Calculated properties

Task: estimate the MACE-MPA-0 (machine-learned potential) result for SnSiO4 in P21.
Answer: unit-cell volume 214.9 Å³ and number of atoms in the cell 12